Simulation summary

We ran r²SCAN on EuSb2O4Cl (space group P4/mmm, #123) and found that its density is 6.43 g/cm³, its E_compound − E_competing phases is 32 meV atom⁻¹ and its atomization energy per atom is 4.47 eV/atom.